a-Si29.8Al11O24.8N34.3 / r2SCAN with HSE06's shift (remark: a learned potential made the glass) / calculated Tauc gap: 5.057 eV / refractive index at 633 nm: 1.857
a-SbTe (atomic ratio Sb:Te = 45:55) / r2SCAN with HSE06's shift (remark: a learned potential made the glass; this method failed a lab check: Tauc gap, between like materials) / calculated Tauc gap: 0.697 eV
a-Al18.3Hf8.6Si5.7Nb3.2O64.2 / r2SCAN with HSE06's shift (remark: a learned potential made the glass) / calculated Tauc gap: 4.576 eV / refractive index at 633 nm: 1.816
a-Hf28.1Mg7.9O64 / r2SCAN with HSE06's shift (remark: a learned potential made the glass) / calculated Tauc gap: 5.583 eV / refractive index at 633 nm: 2.037
a-GeTeSe (atomic ratio Ge:Te:Se = 10:28:62) / r2SCAN with HSE06's shift (remark: a learned potential made the glass; this method failed a lab check: Tauc gap, between like materials) / calculated Tauc gap: 1.012 eV
a-Nb13.2Ti12.2Ba8.5O66 / r2SCAN with HSE06's shift (remark: a learned potential made the glass) / calculated Tauc gap: 4.243 eV / refractive index at 633 nm: 2.137
a-GeSbTeS (atomic ratio Ge:Sb:Te:S = 19:36:28:17) / r2SCAN with HSE06's shift (remark: a learned potential made the glass; this method failed a lab check: Tauc gap, between like materials) / calculated Tauc gap: 0.525 eV
a-Ga1.7Hf1.7Te30.3O66.4 / r2SCAN with HSE06's shift (remark: a learned potential made the glass) / calculated Tauc gap: 3.473 eV / refractive index at 633 nm: 2.178
a-Hf30Si3.3O66.7 / r2SCAN with HSE06's shift (remark: a learned potential made the glass) / calculated Tauc gap: 5.644 eV / refractive index at 633 nm: 2.034
a-Si14.1B10.1Al7.2Zr4.7O63.8 / r2SCAN with HSE06's shift (remark: a learned potential made the glass) / calculated Tauc gap: 5.814 eV / refractive index at 633 nm: 1.587
a-Ti13.1Nb11Ta6.4O69.6 / r2SCAN with HSE06's shift (remark: a learned potential made the glass) / calculated Tauc gap: 4.139 eV / refractive index at 633 nm: 2.283
a-GeSbSe (atomic ratio Ge:Sb:Se = 17:8:75) / r2SCAN with HSE06's shift (remark: a learned potential made the glass; this method failed a lab check: Tauc gap, between like materials) / calculated Tauc gap: 1.662 eV
a-Al25K11.6Y8O55.4 / r2SCAN with HSE06's shift (remark: a learned potential made the glass) / calculated Tauc gap: 5.238 eV / refractive index at 633 nm: 1.646
a-Nb4Ba3Te26.6O66.3 / r2SCAN with HSE06's shift (remark: a learned potential made the glass) / calculated Tauc gap: 3.632 eV / refractive index at 633 nm: 2.133
a-In15.2Ge9.3Ga7Sn5.6O63 / r2SCAN with HSE06's shift (remark: a learned potential made the glass) / calculated Tauc gap: 2.58 eV / refractive index at 633 nm: 1.980